Calculated properties

## orthorhombic AgInSnSe3 [Cmcm]
r2SCAN+rVV10 results
m*_DOS (electrons): 0.70 m_0
effective conduction band density of states (300 K): 1.5e+19 cm⁻³
E_CB2 − E_CB1: 0.38 eV
effective mass of a hole (m*h): 0.51 m_0
hole DOS mass mdh: 1.4 m_0
effective density of states at the valence band edge at 300 K: 4.3e+19 cm⁻³

## orthorhombic TlAgTeO3 [Iba2]
r2SCAN and r2SCAN+rVV10 results
largest component of the Pockels tensor: 1.94 pm/V
maximum electro-optic figure of merit n³r: 24.5 pm/V
largest n³r divided by the dielectric constant along the field: 1.69 pm/V

## trigonal Zr4CSb2As [P-3m1], (11-20) slab, d_slab = 9.0 Å
r²SCAN results
workfunction: 4.0 eV

## Fm-3m HgF2(110) on Pnma SrTa2O6(100)
r2SCAN+rVV10 with HSE06 band edges results
valence band offset of the film with respect to the substrate: -1.11 eV
conduction band offset of the film with respect to the substrate: -3.43 eV

## olivine-type Ca2GeS4
r2SCAN+rVV10 results
remark: without LO-TO splitting
maximum zone-center phonon frequency (no LO-TO splitting): 412 cm-1

## La5Ru2Ga [I4/mcm]
r²SCAN results
ε′(633 nm): -7.3
optical dielectric constant (imaginary part, 633 nm): 28

## orthorhombic perovskite NdCoO3
r2SCAN+U results
square root of the a-axis mean-square displacement of Nd at 298 K: 0.067 Å
√⟨u_b²⟩ of Nd at 298 K: 0.061 Å
Nd c-axis RMS displacement at 298 K: 0.064 Å
square root of the a-axis mean-square displacement of Co at 298 K: 0.050 Å
√⟨u_b²⟩ of Co at 298 K: 0.050 Å
Co c-axis RMS displacement at 298 K: 0.050 Å

## BiGaTe [Pm]
r2SCAN and r2SCAN+rVV10 results
total (electronic + ionic) dielectric constant: 12

## hexagonal Zr6FeTe2 [P-62m]
r²SCAN results
DOS at the Fermi level (SOC included): 0.59 per eV per atom

## orthorhombic Si2Ge3C [Imm2], [010]–[100] shear strain: +2.25%
SCAN+rVV10 results
calculated energy gap: 0.0 eV

## triclinic PoS [P1], neutral Po-site vacancy (1-fold site), periodic cell with 24 atoms
LDA results
calculated widest DOS gap near the Fermi level EF: 0.225 eV
calculated energy of the lowest unoccupied state relative to the highest occupied state: 0.000 eV

## CaCdSn2Se4 [P2/m], In on Cd's site, in the growth that favours it most
r2SCAN+rVV10 with HSE06 band edges results
defect formation energy of the +1 charge state for EF at the valence band edge: 0.00 eV
defect formation energy of the 0 charge state for EF at the valence band edge: 0.28 eV

## LuB6O9(OH)3 [R3c]
r²SCAN results
energy above the convex hull: 0.0 meV per atom
cohesive energy per atom: 6.22 eV atom⁻¹
mass density: 3.50 g/cc

## tetragonal BaFeAsO [P4/nmm]
r²SCAN results
plasma frequency: 1.79 eV
root-mean-square Fermi velocity: 1.89 ×10⁵ m/s
bulk resistivity × electron mean free path: 35.4 ×10⁻¹⁶ Ω m²
ħω_p,min: 0.16 eV
maximum Drude plasma frequency: 2.19 eV
best-axis ρλ: 23.7 ×10⁻¹⁶ Ω m²

## rhombohedral MgZn2Ga3 [R-3m]
r²SCAN results
ε′(633 nm): -37
optical dielectric constant (imaginary part, 633 nm): 24

## Ta0.25W0.75S2 [R3m], chemically disordered alloy
r2SCAN+rVV10 results
enthalpy of mixing: 3.4 meV per atom
mixing enthalpy interaction parameter: 0.054 eV per shared site
total spin moment per atom: 0.01 μ_B/atom
mass density: 7.49 g/cc
V/V_Vegard − 1: -1.2 %